1. Sr6P3S [P21/c]: r2SCAN+rVV10 unscreened plasma frequency 0.68 eV, rms Fermi velocity ⟨v_F²⟩^(1/2) 1.74 ×10⁵ m/s, λ × ρ_0 222 ×10⁻¹⁶ Ω m², minimum plasma energy ħω_p 0.45 eV, plasma frequency along the direction where it is highest 0.98 eV, ρ_0λ along the best axis 109 ×10⁻¹⁶ Ω m²